Crystal & Symmetry & System & Theory & Remark & Result \\
\hline
Ti$_5$Se$_4$ & I4/m & - & CHGNet 0.3.0 (machine-learned potential) & - & Hill-averaged shear modulus G$_H$ 17.63 GPa; polycrystalline Young's modulus (Hill) 49.17 GPa; C11 90.28 GPa; C12 72.92 GPa; C13 66.83 GPa; C33 108.0 GPa \\
Hf$_3$ZrS$_8$ & R$\bar{3}$m & Va$_{\mathrm{S}}$, 18h site at (0.17, 0.83, 0.09), under the most favorable growth conditions for the defect & r2SCAN+rVV10 with HSE06 band edges & further charges may be stable & defect formation energy with E$_F$ halfway between the VBM and CBM 1.18 eV \\
a-O-Ga (40 at.% Ga, balance O) & - & Mg$_{\mathrm{i}}$ & hybrid DFT (HSE06) & this method failed its lab check; a learned potential made the glass; the carrier often lies away from the defect; often metastable & site-to-site spread (1σ) of the (+2/0) transition level above the valence band maximum 0.19 eV \\
Mg$_2$Ta$_2$O$_7$ & P$\bar{1}$ & - & DFT (r2SCAN) & - & incompressibility 120 GPa \\
hexagonal tungsten disulfide (0001)/antifluorite beryllium carbide (111) heterostructure & - & - & r2SCAN+rVV10 with HSE06 band edges & - & barrier height for holes going from the film to the substrate -0.570 eV; barrier height for electrons going from the substrate to the film -0.975 eV \\
NiPd$_2$Cu$_3$ & P4/mmm & - & DFT (r2SCAN) & - & absolute value of the nuclear quadrupole coupling constant of palladium 13.6 MHz; highest-frequency Pd NQR line 4.07 MHz \\
Ti$_3$Fe$_2$Ga & P4/mmm & - & DFT (r2SCAN) & - & 11 component of the elastic stiffness tensor in Voigt notation 224 GPa; 12 component of the elastic stiffness tensor in Voigt notation 72.2 GPa; 13 component of the elastic stiffness tensor in Voigt notation 87.3 GPa; 33 component of the elastic stiffness tensor in Voigt notation 209 GPa; 44 component of the elastic stiffness tensor in Voigt notation 82.5 GPa; 66 component of the elastic stiffness tensor in Voigt notation 77.1 GPa \\
LaAu$_2$Zn$_3$ & P6/mmm & - & DFT (r2SCAN) & - & electrical resistivity at 300 K 33.7 μΩ cm \\
Ta$_2$NbRh$_3$ & P4/mmm & - & DFT (r2SCAN) & - & DOS at the Fermi level 0.73 per eV per atom \\
LaCuGe & P$\bar{6}$m2 & - & DFT (r2SCAN) & - & volume-specific absorption cross-section σ$_{abs}$/V of a small sphere in H₂O (400–700 nm) 16 μm²/μm³; volume-specific absorption cross-section σ$_{abs}$/V of a small sphere in H₂O (700–1350 nm) 6.0 μm²/μm³ \\
Zr$_2$SiSb$_3$ & P$\bar{4}$m2 & - & DFT (r2SCAN) & - & hyperbolic bandwidth 0.00 eV; chroma C* 4; L* colour parameter 80; colour coordinate a* -3; b* color value (+ yellow, − blue) 3; smallest principal plasma frequency ħω_p 1.75 eV \\
CdSb$_2$S$_3$Br$_2$ & C2/m & - & r2SCAN+rVV10 & - & hole mass along the b-axis 1.3 mₑ; hole eff. mass (12° from a) 2.4 mₑ; hole effective mass at 12 degrees from the direction perpendicular to the ab plane 6.1 mₑ \\